First-principles data

* stibioclaudetite (SbAsO₃) (P2₁/c): the static χ⁽²⁾, static, by perturbation theory largest zero-frequency second-harmonic coefficient d for co-polarized fields 0.00 pm/V, powder average of the second-order non-linear coefficient d at zero frequency 0.00 pm/V
* CaB2N2H10 (C2): r2SCAN, static, by perturbation theory largest zero-frequency second-harmonic coefficient d for co-polarized fields 0.46 pm/V, powder average of the second-order non-linear coefficient d at zero frequency 0.32 pm/V
* KH₂Cl₃ (Pmmn): the static χ⁽²⁾, static, by perturbation theory largest zero-frequency second-harmonic coefficient d for co-polarized fields 0.00 pm/V, powder average of the second-order non-linear coefficient d at zero frequency 0.00 pm/V
* LiTlHPO₃ (C2): r2SCAN, static, by perturbation theory largest zero-frequency second-harmonic coefficient d for co-polarized fields 3.59 pm/V, powder average of the second-order non-linear coefficient d at zero frequency 2.51 pm/V